First-principles data

When Li2TbTl (No. 225) (temperature: 300) is calculated with a constant relaxation time in r2SCAN with spin-orbit coupling, the Seebeck coefficient without doping at 300 K is -21 μV/K.
We ran a constant relaxation time in r2SCAN with spin-orbit coupling on Bi2SCl (No. 166) (temperature: 300) and found that its Seebeck coefficient without doping at 300 K is 20 μV/K.